First-principles data

We ran DFT-HSE06 on LaCu5 (F-43m) and found that its lowest optical phonon at the zone centre (negative if imaginary) is 84.73 cm⁻¹.
We ran DFT-r2SCAN on a Re contact to InP(110) and found that its interface energy is 1.10 J/m².
When Co3RhAl4 (P4/mmm) is calculated with DFT-r2SCAN, the volume is 11.8 Å³/atom.
We ran DFT-HSE06 on Ti2Ge5C7 (R3m) (cell parameters taken from Ti2Si5C7) and found that its calculated smallest direct gap is 2.243 eV.
We ran DFT-r2SCAN on W on Hf's site next to a vacancy of Hf in monoclinic HfO2 (P21/c) (remark: W_Hf–v_Hf can rearrange into a lower defect) and found that its metastable transition level above valence band (-1/-2) is 0.73 eV.
When SrCd4O5 (I4/m) is calculated with DFT-r2SCAN, the bulk modulus is 131 GPa.
We ran DFT-r2SCAN on Co4Al2O9 (P-3c1) and found that its bulk modulus is 272 GPa.
When La2YGa (P4/mmm) is calculated with WC (remark: doubtful), the density of states within about 0.2 eV of the Fermi level is 1.107 states/eV per atom.
When Ca2Rh3Mg (R-3m) is calculated with r2SCAN+D3(BJ), the formation energy is -0.43 eV/atom.
When ScPd2In2 (P-3m1) is calculated with DFT-r2SCAN, the mean Bader charge (Sc) is 1.62 e, the mean Bader charge (Pd) is -1.09 e and the mean Bader charge (In) is 0.27 e.
When TlCo(SO4)2 (C2/m) is calculated with r2SCAN+U, the electrons per atom (filled shells, S 3p) is 1.2, the band centre from the valence band top (filled shells, S 3p) is -6.16 eV, the electrons per atom (filled shells, O 2p) is 4.9 and the band centre from the valence band top (filled shells, O 2p) is -2.98 eV.
When Y2Ni4InSi3 (P-4m2) is calculated with DFT-r2SCAN, the electrons per atom (filled shells, Y 4d) is 2.2, the band centre from the Fermi level (filled shells, Y 4d) is -2.74 eV, the electrons per atom (filled shells, Ni 3d) is 8.9, the band centre from the Fermi level (filled shells, Ni 3d) is -2.17 eV, the electrons per atom (filled shells, In 5s) is 1.1 and the band centre from the Fermi level (filled shells, In 5s) is -6.55 eV.
We ran HLE17 on InBi (P4/nmm) (+1.5% shear strain between [100] and [001]) and found that its density of states within about 0.2 eV of the Fermi level is 0.265 states/eV per atom and its mean Fermi velocity is 6.564 10⁵ m/s.
We ran r2SCAN+rVV10 on Ba7Br2Cl12 (P-6) and found that its energy above hull is 28 meV/atom, its cohesive energy is 4.58 eV/atom and its density is 4.06 g/cm³.
We ran DFT-HSE06 on Al3VC2P2 (P-3m1) and found that its volume is 11.8 Å³/atom.
When Pt2Ag3Au3 (Immm) is calculated with DFT-r2SCAN, the formation energy is -0.04 eV/atom.